Within r2SCAN+U+rVV10, trigonal HgI6Ni2 (P-31m, trigonal) is found to have an effective mass of electrons of 11.00 m_0.

Within DFT-r2SCAN, cubic Al2InS4 (Fd-3m, cubic) is found to have a magnetic moment per atom of 0.00 μB per atom.

Within DFT-HSE06, the N_O defect in orthorhombic AlNO2Zn2 (Cmc2_1, orthorhombic) is found to have a (+/0) thermodynamic transition level above the valence band edge of 0.29 eV, a (+/0) thermodynamic transition level below the conduction band edge of 3.02 eV, a (0/-) thermodynamic transition level above the valence band edge of 1.22 eV and a (0/-) thermodynamic transition level below the conduction band edge of 2.10 eV.

Within DFT-r2SCAN, stannite CuZn2InS4 (I-42m) is found to have a mean atomic volume of 20.4 Å3/atom.

Within r2SCAN+rVV10, triclinic bromophenylboronic acid (P-1, triclinic) is found to have a bulk modulus of 14 GPa.

The Sc_Ca defect in scheelite-type calcium molybdate (1 out of 8) was studied in DFT-HSE06, where its substitution energy equals 0.76 eV.

cubic TaTc (Pm-3m, cubic) was studied in DFT-r2SCAN, where its shear modulus equals 142 GPa, its Young's modulus equals 364 GPa, its transverse contraction ratio equals 0.28, its density ρ equals 14.5 g cm⁻³, its bulk modulus of elasticity equals 274 GPa and its universal anisotropy equals 0.36.

Within r2SCAN+rVV10 with HSE06 band edges, GaSe/SnSe2 bilayer (remark: this method failed a lab check: barrier for holes) is found to have a VBO (SnSe2 − GaSe) of -0.140 eV.

tetragonal Ag2CaZr2 (I4/mmm, tetragonal) was studied in DFT-PBEsol, where its (ρλ)_c equals 15.65 10⁻¹⁶ Ω m².

Within r2SCAN+rVV10 with HSE06 band edges, the SrH2(100)/cubic ZnS(110) heterojunction is found to have a VBO (SrH2 − ZnS) of -0.658 eV and a CBO (SrH2 − ZnS) of 0.149 eV.

The (110) face of double perovskite barium indium niobate (outermost layer 2 O, subsurface Ba2InNbO2) was studied in DFT-r2SCAN, where its out-of-plane displacement of outer oxygen atoms (positive away from the slab centre) equals -0.13 Å.

Within PET-OMat-S (machine-learned potential), hexagonal ordered Sn0.5Ge0.5 (P-6m2, hexagonal) (-0.75% uniaxial strain parallel to [0001]) is found to have a strain energy per atom of 0.463 meV per atom and an axial stress under uniaxial loading (tensile positive) of -0.669 GPa.

trigonal Au3P3Ru (P-31m, trigonal) was studied in r2SCAN+rVV10, where its magnetic moment per atom equals 0.00 μB per atom.

rhombohedral CsIrS2 (R-3m, rhombohedral) was studied in DFT-PBEsol, where its lowest zone-center optical phonon frequency (negative if imaginary) equals 65.26 cm^-1, its average high-frequency dielectric constant equals 9.811 and its static refractive index n(0) averaged over directions equals 3.132.

monoclinic Se4V3 (C2/m, monoclinic) was studied in DFT-r2SCAN, where its magnetic moment per atom equals 0.00 μB per atom.

Within DFT-PBEsol, Ba2ScTiO6 (Fm-3m) is found to have an electronic density of states near the Fermi level (within about 0.2 eV) of 0.675 states/eV per atom.

triclinic Ca3Cm2Sb3O14 (P-1, triclinic) was studied in DFT-r2SCAN, where its formation energy E_f calculated with spin–orbit coupling (SOC) equals -2.591 eV atom⁻¹ and its density of states at the Fermi level with spin-orbit coupling equals 0.14 per eV per atom.

Mo4GaSiC2 (P-6m2) was studied in DFT-r2SCAN, where its Mo 4d partial density of states at the Fermi level per eV per Mo atom equals 0.81, its Ga 4s partial density of states at the Fermi level per eV per Ga atom equals 0.082, its Ga 4p partial density of states at the Fermi level per eV per Ga atom equals 0.19, its Si 3p partial density of states at the Fermi level per eV per Si atom equals 0.18 and its C 2p partial density of states at the Fermi level per eV per C atom equals 0.12.

monoclinic CrP2RbS7 (C2, monoclinic) was studied in DFT-r2SCAN, where its ΔE to next VB (same spin) equals 0.05 eV.

Sb 3d in cubic Au3La3Sb4 (I-43d, cubic) (reference: antimony, in space group 166) was studied in DFT-r2SCAN, where its binding energy EB (E_VBM = 0) equals 527.21 eV, its shift in binding energy equals -0.99 eV, its initial-state core-level shift equals -1.19 eV and its final-state contribution to the core-level shift equals 0.20 eV.

triclinic Cl8Ge2NaSc (P-1, triclinic) was studied in r2SCAN+rVV10 shifted to the HSE06 gap, where its refractive index n (λ → ∞) equals 1.93, its electronic contribution to the dielectric constant equals 3.74, its index of refraction n for 589 nm light equals 2.00, its long-wavelength birefringence equals 0.096, its Δn(589 nm) equals 0.119 and its Abbe number equals 20.

Within r2SCAN+rVV10, Rb3La3NpS8 (R-3m) is found to have a ΔHf of -2.10 eV atom⁻¹.

Within DFT-r2SCAN, rhombohedral barium cerate (R-3c, rhombohedral) is found to have a main component Vzz of the EFG tensor at Ba of 8.85 ×10²¹ V/m², a Ba quadrupolar asymmetry parameter ηQ of 0.00, an absolute value of eQV_zz/h at the barium nucleus of 50.5 MHz, a highest pure quadrupole resonance frequency of barium of 25.3 MHz, a main component Vzz of the EFG tensor at Ce of 6.03 ×10²¹ V/m² and a Ce quadrupolar asymmetry parameter ηQ of 0.00.

gamma′-Co3Ti (+1.5% [111] uniaxial strain, lateral dimensions fixed) was studied in DFT-PBEsol, where its average nearest-neighbor distance ⟨dNN⟩ equals 2.508 Å, its smallest first-neighbour distance of titanium equals 2.508 Å and its maximum distance from Ti to its first-shell neighbors equals 2.533 Å.